Simulation summary

r²SCAN+rVV10 run on LaYH4Cl2 (space group Pm) finished: volume of the conventional unit cell (Z = 1) = 127.5 Å³